Simulation summary

* Ti<sub>2</sub>Ta<sub>4</sub>W<sub>3</sub> (P-3m1): r2SCAN reflectance at 450 nm 47 %, reflectance at 550 nm 47 %, reflectance at 633 nm 48 %, reflectance at 650 nm 49 %
* Mg(VO)<sub>2</sub>(PO<sub>4</sub>)<sub>2</sub> (C2/m): r²SCAN+U rms atomic displacement of magnesium per Cartesian direction at 298 K 0.087 angstrom, rms atomic displacement of vanadium per Cartesian direction at 298 K 0.069 angstrom, rms atomic displacement of phosphorus per Cartesian direction at 298 K 0.065 angstrom, rms atomic displacement of oxygen per Cartesian direction at 298 K 0.090 angstrom
* ScC<sub>3</sub>Bi<sub>4</sub> (P3m1): r²SCAN+rVV10 average volume per atom 23.4 Å^3/atom
* Li3Zn2SbO6 (C2/m): r²SCAN shifted to the HSE06 gap E<sub>onset</sub> (direct absorption, α = 1/μm) 5.42 eV, theoretical energy difference ΔE (absorption onset minus band gap) 0.86 eV, E<sub>onset</sub> (direct absorption, α = 10/μm) 5.90 eV, absorption coefficient at 589 nm from direct transitions 0.00 per μm, photovoltaic efficiency limit of a 0.5 μm film from direct optical transitions 0.0 %